Calculated properties

Task: estimate the PET-OMat-S (machine-learned potential) result for tetragonal W-Mn-Zn compound WMn2Zn (P4/mmm, No. 123).
Answer: ΔH_f 0.0 eV atom⁻¹

Task: estimate the r2SCAN+rVV10 result for rhombohedral Cl6LiNa2Sb (R3, No. 146).
Answer: ΔH_f -1.7 eV atom⁻¹

Task: estimate the r2SCAN result for tetragonal SrCu2O2 (strontium copper oxide) (I41/amd, No. 141).
Answer: ΔH_f -1.5 eV atom⁻¹

Task: estimate the GAM result for rhombohedral LiSScSe (R3m, No. 160).
Answer: ΔH_f -1.3 eV atom⁻¹